DFT results

compound; space group; lab value; functional; remark; result
EuCs2I2Cl2; No. 139; -; r²SCAN+rVV10; -; "hull distance 19 meV atom⁻¹; atomisation energy per atom 3.58 eV/atom; crystallographic density Dx 4.15 g/cc; spin-orbit-corrected formation energy per atom -2.218 eV/atom"
Ni5ZrO10B2; No. 26; -; r²SCAN+U; -; "hull distance 51 meV atom⁻¹; crystallographic density Dx 5.27 g/cc"
RbNp2F8 (rubidium neptunium fluoride); No. 12; -; r²SCAN+U; -; "hull distance 10 meV atom⁻¹; crystallographic density Dx 6.78 g/cc"
K2UBr5 (potassium uranium bromide); No. 62; -; r²SCAN+U; -; "hull distance 0.0 meV atom⁻¹; crystallographic density Dx 4.51 g/cc"
Cs3La2DyS6 (cesium lanthanum dysprosium sulfide); No. 12; -; r²SCAN+rVV10; 4f levels left out; "hull distance 9 meV atom⁻¹; crystallographic density Dx 4.60 g/cc"
TlCaFe2Br8; P1; -; r²SCAN+U+rVV10; -; "hull distance 69 meV atom⁻¹; crystallographic density Dx 4.28 g/cc; spin-orbit-corrected formation energy per atom -1.087 eV/atom"
Hg2RhF8; P-1; -; r²SCAN; -; "hull distance 0.0 meV atom⁻¹; atomisation energy per atom 2.88 eV/atom; crystallographic density Dx 7.14 g/cc; spin-orbit-corrected formation energy per atom -1.654 eV/atom"
Ag2CaGeF8; No. 10; -; r²SCAN; -; "hull distance 81 meV atom⁻¹; atomisation energy per atom 4.08 eV/atom; crystallographic density Dx 4.51 g/cc"
AgF (silver fluoride); No. 187; AgF (Fm-3m): cohesive energy = 571 kJ/mol (heats of formation), density = 7.076 g/cm³ (293 K); r²SCAN; -; "hull distance 15 meV atom⁻¹; atomisation energy per atom 3.02 eV/atom; crystallographic density Dx 7.43 g/cc"
LaAl(BO3)2; R-3; -; r²SCAN; -; "hull distance 10 meV atom⁻¹; atomisation energy per atom 6.84 eV/atom; crystallographic density Dx 4.46 g/cc"
Cu2NiO3; Pmmn; -; r²SCAN+U; -; "hull distance 47 meV atom⁻¹; crystallographic density Dx 6.59 g/cc"
NaHg2I5; P1; -; r²SCAN+rVV10; -; "hull distance 46 meV atom⁻¹; atomisation energy per atom 1.81 eV/atom; crystallographic density Dx 5.55 g/cc; spin-orbit-corrected formation energy per atom -0.568 eV/atom"
C14H12O8Zn2; No. 88; -; r²SCAN+rVV10; -; "hull distance 132 meV atom⁻¹; atomisation energy per atom 5.09 eV/atom; crystallographic density Dx 2.21 g/cc"
C15H7NO3; No. 4; -; r²SCAN+rVV10; -; "hull distance 224 meV atom⁻¹; atomisation energy per atom 5.77 eV/atom; crystallographic density Dx 1.67 g/cc"
Li2AgLaCl6 (lithium silver lanthanum chloride); No. 146; -; r²SCAN; -; "hull distance 59 meV atom⁻¹; atomisation energy per atom 3.79 eV/atom; crystallographic density Dx 3.34 g/cc"
CsLiPuSe3; Cmcm; -; r²SCAN+rVV10; -; "hull distance 0.0 meV atom⁻¹; atomisation energy per atom 3.98 eV/atom; crystallographic density Dx 5.81 g/cc; spin-orbit-corrected formation energy per atom -1.617 eV/atom"
LiTlZnF4 (lithium thallium zinc fluoride); No. 11; -; r²SCAN; -; "hull distance 110 meV atom⁻¹; atomisation energy per atom 3.71 eV/atom; crystallographic density Dx 5.70 g/cc; spin-orbit-corrected formation energy per atom -2.445 eV/atom"
Dy6IO12; R-3; -; r²SCAN; -; "hull distance 0.0 meV atom⁻¹; crystallographic density Dx 8.23 g/cc; spin-orbit-corrected formation energy per atom -3.190 eV/atom"
RbNaMo3O10 (rubidium sodium molybdenum oxide); No. 62; -; r²SCAN; -; "hull distance 4 meV atom⁻¹; atomisation energy per atom 5.33 eV/atom; crystallographic density Dx 4.12 g/cc"
Ca2BeP2 (calcium beryllium phosphide); No. 36; -; r²SCAN; -; "hull distance 29 meV atom⁻¹; atomisation energy per atom 4.07 eV/atom; crystallographic density Dx 2.37 g/cc"
PtAgAsS2; No. 36; -; r²SCAN; -; "hull distance 0.0 meV atom⁻¹; atomisation energy per atom 3.84 eV/atom; crystallographic density Dx 7.57 g/cc; spin-orbit-corrected formation energy per atom -0.371 eV/atom"
CsLiTiF6 (cesium lithium titanium fluoride); No. 60; -; r²SCAN; -; "hull distance 0.0 meV atom⁻¹; atomisation energy per atom 4.89 eV/atom; crystallographic density Dx 3.57 g/cc"
CrCm6Si2S14; No. 143; -; r²SCAN; -; "hull distance 0.0 meV atom⁻¹; atomisation energy per atom 5.14 eV/atom; crystallographic density Dx 6.80 g/cc; M_tot 0.00 μB per formula unit; spin-orbit-corrected formation energy per atom -1.776 eV/atom"
monoclinic LiYO2; P21/c; LiYO2 (phase not stated): density = 4.12 g/cm³; r²SCAN; -; "hull distance 15 meV atom⁻¹; atomisation energy per atom 6.00 eV/atom; crystallographic density Dx 4.10 g/cc"
CsRb2YCl6 (cesium rubidium yttrium chloride); No. 14; -; r²SCAN+rVV10; -; "hull distance 34 meV atom⁻¹; atomisation energy per atom 3.97 eV/atom; crystallographic density Dx 2.93 g/cc"
TlKSeO4; No. 63; -; r²SCAN; -; "hull distance 10 meV atom⁻¹; atomisation energy per atom 3.62 eV/atom; crystallographic density Dx 4.89 g/cc; spin-orbit-corrected formation energy per atom -1.191 eV/atom"
Na2AsBr5; No. 5; -; r²SCAN+rVV10; -; "hull distance 76 meV atom⁻¹; atomisation energy per atom 2.66 eV/atom; crystallographic density Dx 3.58 g/cc"
LaCuTa2O7Br; P4/mmm; -; r²SCAN+U; -; "hull distance 45 meV atom⁻¹; crystallographic density Dx 7.06 g/cc; spin-orbit-corrected formation energy per atom -2.834 eV/atom"
KTe2F9; No. 2; -; r²SCAN+rVV10; -; "hull distance 0.0 meV atom⁻¹; atomisation energy per atom 3.63 eV/atom; crystallographic density Dx 4.21 g/cc; spin-orbit-corrected formation energy per atom -2.464 eV/atom"
Pb2C2O4Cl2; No. 12; -; r²SCAN; -; "hull distance 49 meV atom⁻¹; atomisation energy per atom 4.81 eV/atom; crystallographic density Dx 5.77 g/cc; spin-orbit-corrected formation energy per atom -1.263 eV/atom"
WO3; P-421m; WO3 (P21/c): cohesive energy = 2439.8 kJ/mol (enthalpy of atomisation at 298.15 K), density = 7.16 g/cm³ (specific gravity), formation enthalpy = -200.84 kcal/mol, or -2.1773 eV/atom (298 K, yellow form); r²SCAN; -; "hull distance 10 meV atom⁻¹; atomisation energy per atom 6.43 eV/atom; crystallographic density Dx 6.73 g/cc; spin-orbit-corrected formation energy per atom -2.288 eV/atom"
ZnBeSe2; Pmn21; -; r²SCAN; -; "hull distance 33 meV atom⁻¹; atomisation energy per atom 3.44 eV/atom; crystallographic density Dx 4.85 g/cc"